DFT results

compound	space group	functional	remark	result
NiAs-type MgTe	P63/mmc	HSEsol	-	net moment per formula unit 0.00 μB
promethium ruthenium phosphide (PmRu₂P₂)	I4/mmm, #139	r2SCAN	4f moments left out	total magnetization 0.00 μB per formula unit
La-Lu-Pd compound La₃Lu₅Pd₄	P4/mmm, #123	r2SCAN	-	magnetic moment 0.00 μB/formula unit
tungsten iron phosphide (W₂Fe₃P)	P6₃/mmc, #194	LDA	other calculations of this phase find no net moment	net magnetisation per formula unit 1.26 μ_B
rubidium lithium rhodium fluoride (RbLiRhF₆)	P312, #149	PBEsol	-	total spin moment per formula unit 1.00 μB
GaInFeYN₄	Pca2₁, #29	r2SCAN	-	magnetic moment per formula unit 0.00 μB
CdMnSr₂O₂Se₂	Cm, #8	PBEsol	-	net moment per formula unit 0.00 μB
TiSi₂N₄	Pbca, #61	r2SCAN	-	magnetic moment per formula unit 0.00 μB